Q: What does r2SCAN give for TaW2Mo (space group F-43m)?
A: The small-sphere absorption in water over the 400–700 nm range is 11 μm²/μm³ and the small-sphere absorption in water over the 700–1350 nm range is 4.1 μm²/μm³.

Q: What does r2SCAN give for Al3PdY3Ge2 (space group P-62m)?
A: The small-sphere absorption in water over the 400–700 nm range is 11 μm²/μm³ and the small-sphere absorption in water over the 700–1350 nm range is 4.2 μm²/μm³.

Q: What does r2SCAN give for La2RhAu3Sn4 (space group P-4m2)?
A: The small-sphere absorption in water over the 400–700 nm range is 18 μm²/μm³ and the small-sphere absorption in water over the 700–1350 nm range is 6.1 μm²/μm³.

Q: What does r2SCAN give for PtIr9W2 (space group P4/mmm)?
A: The small-sphere absorption in water over the 400–700 nm range is 7.4 μm²/μm³ and the small-sphere absorption in water over the 700–1350 nm range is 2.5 μm²/μm³.

Task: estimate the r2SCAN result for Al5Ba5Sb (space group P-6m2).
Answer: small-sphere absorption in water over the 400–700 nm range 16 μm²/μm³ and small-sphere absorption in water over the 700–1350 nm range 4.5 μm²/μm³

Task: estimate the r2SCAN+rVV10 result for LiSn2SbTe4 (space group P2/m).
Answer: small-sphere absorption in water over the 400–700 nm range 15 μm²/μm³ and small-sphere absorption in water over the 700–1350 nm range 2.9 μm²/μm³

Q: What does r2SCAN give for Pt9La2Sr (space group R-3m)?
A: The small-sphere absorption in water over the 400–700 nm range is 15 μm²/μm³ and the small-sphere absorption in water over the 700–1350 nm range is 4.6 μm²/μm³.

Task: estimate the r2SCAN result for Al2Ni7Ca3 (space group R-3m).
Answer: small-sphere absorption in water over the 400–700 nm range 25 μm²/μm³ and small-sphere absorption in water over the 700–1350 nm range 4.5 μm²/μm³